Computed values

We ran r2SCAN on LiLa(CO3)2 (C2/c) and found that its Froehlich coupling parameter of the electron polaron is 12.1, its Frohlich coupling strength for holes is 8.84 and its average ħω_LO is 57 meV.
We ran r2SCAN on delafossite CuO$_2$Y (R-3m, rhombohedral) and found that its Froehlich coupling parameter of the electron polaron is 1.63, its polaron binding energy for electrons is 92 meV, its effective mass of the electron polaron is 0.96 m₀ and its average ħω_LO is 55 meV.
When ReO3-type F$_3$Sc is calculated with r2SCAN, the Froehlich coupling parameter of the electron polaron is 7.23, the Frohlich coupling strength for holes is 10.9 and the average ħω_LO is 67 meV.
We ran r2SCAN+rVV10 and r2SCAN on orthorhombic K$_3$NbS$_4$ (Pnma, orthorhombic) and found that its Froehlich coupling parameter of the electron polaron is 6.63, its Frohlich coupling strength for holes is 5.32, its E$_b$ (hole polaron) is 121 meV and its average ħω_LO is 21 meV.
We ran r2SCAN+rVV10 and r2SCAN on defect stannite In$_2$Se$_4$Zn (I-42m, tetragonal) and found that its Froehlich coupling parameter of the electron polaron is 0.448, its polaron binding energy for electrons is 11 meV, its effective mass of the electron polaron is 0.15 m₀, its Frohlich coupling strength for holes is 0.912, its E$_b$ (hole polaron) is 22 meV and its polaron-renormalized hole effective mass is 0.73 m₀.
We ran r2SCAN on rhombohedral F$_2$HLi (R-3m, rhombohedral) and found that its Froehlich coupling parameter of the electron polaron is 4.23, its polaron binding energy for electrons is 496 meV, its effective mass of the electron polaron is 2.1 m₀, its Frohlich coupling strength for holes is 11.9 and its average ħω_LO is 110 meV.
We ran r2SCAN on hexagonal GaInS$_3$ (P6$_1$, hexagonal) and found that its Froehlich coupling parameter of the electron polaron is 0.795, its polaron binding energy for electrons is 28 meV, its effective mass of the electron polaron is 0.29 m₀ and its average ħω_LO is 35 meV.
When KGaH2 (Cmcm) is calculated with r2SCAN, the Froehlich coupling parameter of the electron polaron is 1.10, the polaron binding energy for electrons is 41 meV, the effective mass of the electron polaron is 0.19 m₀ and the average ħω_LO is 38 meV.
When βII-Li$_3$O$_4$V is calculated with r2SCAN, the Froehlich coupling parameter of the electron polaron is 7.79 and the average ħω_LO is 88 meV.
We ran r2SCAN on orthorhombic Ca$_3$O$_7$Ti$_2$ (Cmc2$_1$, orthorhombic) and found that its Froehlich coupling parameter of the electron polaron is 2.77, its polaron binding energy for electrons is 237 meV and its average ħω_LO is 82 meV.
When WSeS (P-6m2) is calculated with r2SCAN+rVV10 and r2SCAN, the Froehlich coupling parameter of the electron polaron is 0.011, the polaron binding energy for electrons is 0.35 meV, the effective mass of the electron polaron is 0.44 m₀, the Frohlich coupling strength for holes is 0.011, the E$_b$ (hole polaron) is 0.37 meV and the polaron-renormalized hole effective mass is 0.73 m₀.
When BaGeO3 (P-62m) is calculated with r2SCAN, the Froehlich coupling parameter of the electron polaron is 2.65, the polaron binding energy for electrons is 121 meV, the effective mass of the electron polaron is 0.73 m₀ and the average ħω_LO is 44 meV.
When rhombohedral HfMgS$_6$Sc$_2$ (R3, rhombohedral) is calculated with r2SCAN, the Froehlich coupling parameter of the electron polaron is 1.91, the polaron binding energy for electrons is 87 meV, the effective mass of the electron polaron is 1.7 m₀, the Frohlich coupling strength for holes is 1.32, the E$_b$ (hole polaron) is 60 meV and the polaron-renormalized hole effective mass is 0.79 m₀.
We ran r2SCAN+rVV10 and r2SCAN on rhombohedral ordered BaSe$_{0.5}$S$_{0.5}$ (R-3m, rhombohedral) and found that its Froehlich coupling parameter of the electron polaron is 2.09, its polaron binding energy for electrons is 57 meV, its effective mass of the electron polaron is 0.67 m₀, its Frohlich coupling strength for holes is 2.80, its E$_b$ (hole polaron) is 77 meV and its polaron-renormalized hole effective mass is 1.6 m₀.
We ran r2SCAN+rVV10 and r2SCAN on ScPSe2S2 (P-1) and found that its Froehlich coupling parameter of the electron polaron is 1.16, its polaron binding energy for electrons is 40 meV and its average ħω_LO is 34 meV.
When In2O3 (Pbcn) is calculated with r2SCAN, the Froehlich coupling parameter of the electron polaron is 0.866, the polaron binding energy for electrons is 57 meV, the effective mass of the electron polaron is 0.21 m₀ and the average ħω_LO is 65 meV.
When trigonal Ba$_2$O$_2$SeTeZn$_2$ (P3m1, trigonal) is calculated with r2SCAN, the Froehlich coupling parameter of the electron polaron is 1.17, the polaron binding energy for electrons is 38 meV, the effective mass of the electron polaron is 0.31 m₀, the Frohlich coupling strength for holes is 2.07 and the E$_b$ (hole polaron) is 69 meV.
When Cu3VTe2S2 (Cmm2) is calculated with r2SCAN, the Froehlich coupling parameter of the electron polaron is 0.187, the polaron binding energy for electrons is 5.0 meV, the effective mass of the electron polaron is 1.5 m₀, the Frohlich coupling strength for holes is 0.106, the E$_b$ (hole polaron) is 2.8 meV and the polaron-renormalized hole effective mass is 0.48 m₀.
When ThNBr (P4/nmm) is calculated with r2SCAN+rVV10 and r2SCAN, the Froehlich coupling parameter of the electron polaron is 1.90, the polaron binding energy for electrons is 84 meV, the effective mass of the electron polaron is 0.98 m₀, the Frohlich coupling strength for holes is 2.80, the E$_b$ (hole polaron) is 122 meV and the polaron-renormalized hole effective mass is 2.9 m₀.
We ran r2SCAN on monoclinic AgGaOS (P2$_1$/c, monoclinic) and found that its Froehlich coupling parameter of the electron polaron is 1.02, its polaron binding energy for electrons is 34 meV, its effective mass of the electron polaron is 0.37 m₀, its Frohlich coupling strength for holes is 2.41, its E$_b$ (hole polaron) is 83 meV and its polaron-renormalized hole effective mass is 2.6 m₀.
When alpha-Dy$_2$S$_3$ is calculated with r2SCAN, the Froehlich coupling parameter of the electron polaron is 1.03, the polaron binding energy for electrons is 38 meV, the effective mass of the electron polaron is 0.54 m₀, the Frohlich coupling strength for holes is 1.28, the E$_b$ (hole polaron) is 48 meV and the polaron-renormalized hole effective mass is 0.81 m₀.
We ran r2SCAN+rVV10 and r2SCAN on cubic As$_2$Ca$_4$Te (Fd-3m, cubic) and found that its Froehlich coupling parameter of the electron polaron is 1.34, its polaron binding energy for electrons is 36 meV, its effective mass of the electron polaron is 0.63 m₀, its Frohlich coupling strength for holes is 2.63 and its E$_b$ (hole polaron) is 72 meV.
We ran r2SCAN on cubic N$_{12}$P$_6$TeZn$_4$ (I-43m, cubic) and found that its Froehlich coupling parameter of the electron polaron is 1.51, its polaron binding energy for electrons is 130 meV, its effective mass of the electron polaron is 1.5 m₀ and its average ħω_LO is 84 meV.
We ran r2SCAN on wurtzite BeTe and found that its Froehlich coupling parameter of the electron polaron is 0.238, its polaron binding energy for electrons is 15 meV, its effective mass of the electron polaron is 0.37 m₀, its Frohlich coupling strength for holes is 0.237, its E$_b$ (hole polaron) is 15 meV and its polaron-renormalized hole effective mass is 0.61 m₀.